1. AuIn₂Se₄ (I4̄): r2SCAN+rVV10 unscreened Drude plasma energy 2.34 eV, lowest plasmon excitation energy 14.39 eV, percentage of solar radiation absorbed by an opaque slab 72 %, visible light transmittance of a 10 nm film 70 %, energy width ΔE of the hyperbolic window 0.00 eV, mean imaginary part of the interband dielectric function from 800 to 2500 nm 5.0
2. Mn₃Co₄Al (I4/mmm): DFT (r2SCAN) unscreened Drude plasma energy 2.46 eV, smallest principal Drude plasma energy ħω_p 2.24 eV, percentage of solar radiation absorbed by an opaque slab 45 %, visible light transmittance of a 10 nm film 19 %, mean imaginary part of the interband dielectric function from 800 to 2500 nm 38
3. La₂Ag₁₅In₂ (R3̄m): DFT (r2SCAN) unscreened Drude plasma energy 3.94 eV, smallest principal Drude plasma energy ħω_p 3.80 eV, lowest plasmon excitation energy 8.25 eV, Q_LSP (−ε′/ε″) at 633 nm 1.2, percentage of solar radiation absorbed by an opaque slab 27 %, visible light transmittance of a 10 nm film 38 %
4. Ba₂AgAu₃ (Fmmm): DFT (r2SCAN) unscreened Drude plasma energy 3.95 eV, smallest principal Drude plasma energy ħω_p 3.15 eV, lowest plasmon excitation energy 7.31 eV, Q_LSP (−ε′/ε″) at 633 nm 0.27, percentage of solar radiation absorbed by an opaque slab 51 %, visible light transmittance of a 10 nm film 41 %
5. LaGaGe (P3m1): DFT (r2SCAN) unscreened Drude plasma energy 2.08 eV, smallest principal Drude plasma energy ħω_p 1.83 eV, lowest plasmon excitation energy 13.16 eV, percentage of solar radiation absorbed by an opaque slab 48 %, visible light transmittance of a 10 nm film 24 %, energy width ΔE of the hyperbolic window 0.00 eV
6. Au₅In₂Al (Cm): DFT (r2SCAN) unscreened Drude plasma energy 5.63 eV, smallest principal Drude plasma energy ħω_p 5.30 eV, lowest plasmon excitation energy 10.65 eV, Q_LSP (−ε′/ε″) at 633 nm 0.88, percentage of solar radiation absorbed by an opaque slab 24 %, visible light transmittance of a 10 nm film 22 %
7. HfNbSb (Pnma): DFT (r2SCAN) unscreened Drude plasma energy 3.15 eV, smallest principal Drude plasma energy ħω_p 2.73 eV, lowest plasmon excitation energy 18.82 eV, percentage of solar radiation absorbed by an opaque slab 45 %, visible light transmittance of a 10 nm film 22 %, energy width ΔE of the hyperbolic window 0.00 eV
8. Y₆Sb₃AsS₂ (C2/m): r2SCAN+rVV10 unscreened Drude plasma energy 3.91 eV, smallest principal Drude plasma energy ħω_p 3.81 eV, lowest plasmon excitation energy 1.07 eV, optical transparency window width ΔE above the plasmon 0.00 eV, percentage of solar radiation absorbed by an opaque slab 62 %, visible light transmittance of a 10 nm film 47 %
9. Ti4Ru5Sn (P4/mmm): DFT (r2SCAN) unscreened Drude plasma energy 3.10 eV, smallest principal Drude plasma energy ħω_p 1.01 eV, lowest plasmon excitation energy 14.01 eV, percentage of solar radiation absorbed by an opaque slab 44 %, visible light transmittance of a 10 nm film 12 %, energy width ΔE of the hyperbolic window 0.16 eV
10. HoAu (Pm-3m): DFT (r2SCAN) unscreened Drude plasma energy 5.69 eV, lowest plasmon excitation energy 11.61 eV, Q_LSP (−ε′/ε″) at 633 nm 0.96, percentage of solar radiation absorbed by an opaque slab 36 %, visible light transmittance of a 10 nm film 54 %, mean imaginary part of the interband dielectric function from 800 to 2500 nm 30
11. Ti₂In₅ (P4/mbm): DFT (r2SCAN) unscreened Drude plasma energy 2.42 eV, smallest principal Drude plasma energy ħω_p 1.87 eV, percentage of solar radiation absorbed by an opaque slab 43 %, visible light transmittance of a 10 nm film 20 %, mean imaginary part of the interband dielectric function from 800 to 2500 nm 38
12. TbMgNi (Cmcm): DFT (r2SCAN) unscreened Drude plasma energy 4.35 eV, smallest principal Drude plasma energy ħω_p 3.82 eV, lowest plasmon excitation energy 12.54 eV, Q_LSP (−ε′/ε″) at 633 nm 0.46, percentage of solar radiation absorbed by an opaque slab 36 %, visible light transmittance of a 10 nm film 24 %
13. SrMoNiP₂ (I4̄m2): DFT (r2SCAN) unscreened Drude plasma energy 2.79 eV, smallest principal Drude plasma energy ħω_p 2.45 eV, lowest plasmon excitation energy 17.07 eV, percentage of solar radiation absorbed by an opaque slab 55 %, visible light transmittance of a 10 nm film 31 %, energy width ΔE of the hyperbolic window 0.00 eV
14. V₃Mo₃Si₂ (Pmm2): DFT (r2SCAN) unscreened Drude plasma energy 3.35 eV, smallest principal Drude plasma energy ħω_p 2.84 eV, lowest plasmon excitation energy 21.81 eV, percentage of solar radiation absorbed by an opaque slab 38 %, visible light transmittance of a 10 nm film 12 %, energy width ΔE of the hyperbolic window 0.00 eV
15. Ba₃Pd₄In₂ (C2/m): DFT (r2SCAN) unscreened Drude plasma energy 2.89 eV, smallest principal Drude plasma energy ħω_p 2.17 eV, lowest plasmon excitation energy 9.39 eV, Q_LSP (−ε′/ε″) at 633 nm 0.17, percentage of solar radiation absorbed by an opaque slab 45 %, visible light transmittance of a 10 nm film 36 %
16. Zr₂PdSb₃ (P4̄m2): DFT (r2SCAN) unscreened Drude plasma energy 3.89 eV, smallest principal Drude plasma energy ħω_p 1.60 eV, Q_LSP (−ε′/ε″) at 633 nm 0.06, percentage of solar radiation absorbed by an opaque slab 46 %, visible light transmittance of a 10 nm film 30 %, mean imaginary part of the interband dielectric function from 800 to 2500 nm 25
17. Ca2Cu3Zn (Fmmm): DFT (r2SCAN) unscreened Drude plasma energy 5.89 eV, smallest principal Drude plasma energy ħω_p 5.18 eV, lowest plasmon excitation energy 7.73 eV, Q_LSP (−ε′/ε″) at 633 nm 1.4, percentage of solar radiation absorbed by an opaque slab 28 %
18. Y₂MgPd₂ (Immm): DFT (r2SCAN) unscreened Drude plasma energy 4.12 eV, smallest principal Drude plasma energy ħω_p 3.14 eV, lowest plasmon excitation energy 11.35 eV, Q_LSP (−ε′/ε″) at 633 nm 0.59, percentage of solar radiation absorbed by an opaque slab 39 %, visible light transmittance of a 10 nm film 40 %
19. HfRh6Zn5 (Cmmm): DFT (r2SCAN) unscreened Drude plasma energy 4.76 eV, smallest principal Drude plasma energy ħω_p 4.30 eV, lowest plasmon excitation energy 13.95 eV, percentage of solar radiation absorbed by an opaque slab 42 %, visible light transmittance of a 10 nm film 26 %, energy width ΔE of the hyperbolic window 0.00 eV
20. HfTiW14 (Cmmm): DFT (r2SCAN) unscreened Drude plasma energy 5.76 eV, smallest principal Drude plasma energy ħω_p 5.63 eV, lowest plasmon excitation energy 15.78 eV, Q_LSP (−ε′/ε″) at 633 nm 0.08, percentage of solar radiation absorbed by an opaque slab 37 %, visible light transmittance of a 10 nm film 19 %
21. Y₃AsP₂ (P3̄m1): DFT (r2SCAN) unscreened Drude plasma energy 1.76 eV, lowest plasmon excitation energy 10.91 eV, percentage of solar radiation absorbed by an opaque slab 63 %, visible light transmittance of a 10 nm film 41 %, energy width ΔE of the hyperbolic window 0.00 eV, mean imaginary part of the interband dielectric function from 800 to 2500 nm 6.2
22. Ca₃ZnAl (Cmcm): DFT (r2SCAN) unscreened Drude plasma energy 3.89 eV, smallest principal Drude plasma energy ħω_p 3.75 eV, lowest plasmon excitation energy 10.96 eV, Q_LSP (−ε′/ε″) at 633 nm 1.0, percentage of solar radiation absorbed by an opaque slab 34 %, visible light transmittance of a 10 nm film 47 %
23. MgZr4InN2 (P-6m2): DFT (r2SCAN) unscreened Drude plasma energy 2.82 eV, smallest principal Drude plasma energy ħω_p 2.40 eV, lowest plasmon excitation energy 14.27 eV, percentage of solar radiation absorbed by an opaque slab 45 %, visible light transmittance of a 10 nm film 24 %, energy width ΔE of the hyperbolic window 0.00 eV
24. Ba₂Cu₁₂Zn₅ (R3̄m): DFT (r2SCAN) unscreened Drude plasma energy 4.38 eV, smallest principal Drude plasma energy ħω_p 4.14 eV, lowest plasmon excitation energy 10.85 eV, Q_LSP (−ε′/ε″) at 633 nm 1.3, percentage of solar radiation absorbed by an opaque slab 26 %, visible light transmittance of a 10 nm film 35 %
25. SrPdAu₂ (R3̄m): DFT (r2SCAN) unscreened Drude plasma energy 4.16 eV, smallest principal Drude plasma energy ħω_p 3.66 eV, lowest plasmon excitation energy 9.18 eV, Q_LSP (−ε′/ε″) at 633 nm 0.40, percentage of solar radiation absorbed by an opaque slab 38 %, visible light transmittance of a 10 nm film 33 %
26. Hf₃TaNi₁₂ (P4/mmm): DFT (r2SCAN) unscreened Drude plasma energy 2.11 eV, smallest principal Drude plasma energy ħω_p 1.60 eV, lowest plasmon excitation energy 16.02 eV, percentage of solar radiation absorbed by an opaque slab 42 %, visible light transmittance of a 10 nm film 10 %, energy width ΔE of the hyperbolic window 0.00 eV
27. SrPt₂InSn (P2₁/m): DFT (r2SCAN) unscreened Drude plasma energy 4.33 eV, smallest principal Drude plasma energy ħω_p 2.79 eV, lowest plasmon excitation energy 11.72 eV, Q_LSP (−ε′/ε″) at 633 nm 0.68, percentage of solar radiation absorbed by an opaque slab 34 %, visible light transmittance of a 10 nm film 32 %
28. PdZn₃ (I4/mmm): DFT (r2SCAN) unscreened Drude plasma energy 7.18 eV, smallest principal Drude plasma energy ħω_p 5.45 eV, lowest plasmon excitation energy 13.57 eV, Q_LSP (−ε′/ε″) at 633 nm 0.41, percentage of solar radiation absorbed by an opaque slab 31 %, visible light transmittance of a 10 nm film 25 %
29. Sc₃SiSe₂ (Immm): DFT (r2SCAN) unscreened Drude plasma energy 3.93 eV, smallest principal Drude plasma energy ħω_p 3.65 eV, lowest plasmon excitation energy 17.81 eV, percentage of solar radiation absorbed by an opaque slab 59 %, visible light transmittance of a 10 nm film 38 %, energy width ΔE of the hyperbolic window 0.00 eV
30. Sc₂HfC₂ (R3̄m): DFT (r2SCAN) unscreened Drude plasma energy 3.34 eV, smallest principal Drude plasma energy ħω_p 1.29 eV, percentage of solar radiation absorbed by an opaque slab 57 %, visible light transmittance of a 10 nm film 41 %, mean imaginary part of the interband dielectric function from 800 to 2500 nm 14
31. CaMg₃Au (P2₁/m): DFT (r2SCAN) unscreened Drude plasma energy 4.82 eV, smallest principal Drude plasma energy ħω_p 4.13 eV, lowest plasmon excitation energy 9.59 eV, Q_LSP (−ε′/ε″) at 633 nm 1.1, percentage of solar radiation absorbed by an opaque slab 23 %, visible light transmittance of a 10 nm film 31 %
32. Hf₄Rh₅In (P4/mmm): DFT (r2SCAN) unscreened Drude plasma energy 4.93 eV, smallest principal Drude plasma energy ħω_p 1.96 eV, lowest plasmon excitation energy 12.40 eV, Q_LSP (−ε′/ε″) at 633 nm 0.06, percentage of solar radiation absorbed by an opaque slab 44 %, visible light transmittance of a 10 nm film 38 %